compound & space group & theory & real relative permittivity (n² − k²) at 633 nm & optical dielectric constant (imaginary part, 633 nm) \\
\hline
SrMg2AuSn & I4mm & r2SCAN meta-GGA & 0.90 & 24 \\
Hf$_2$TiRh & P4/mmm, #123 & r2SCAN meta-GGA & -4.4 & 26 \\
Ca$_2$Mg$_{17}$ & R$\bar{3}$m, #166 & r2SCAN meta-GGA & -26 & 15 \\
YNi3P2 & C2/m & r2SCAN meta-GGA & 1.1 & 13 \\
La$_2$Mg$_4$RhPd & Amm2, #38 & r2SCAN meta-GGA & -3.3 & 21 \\
ZrNi4Zn8 & I4/mmm & r2SCAN meta-GGA & -3.5 & 19 \\
Sr$_3$In$_4$Pb & Cmcm, #63 & r2SCAN meta-GGA & 3.8 & 29 \\
TaGa$_2$Al & I$\bar{4}$m2, #119 & r2SCAN meta-GGA & 24 & 25 \\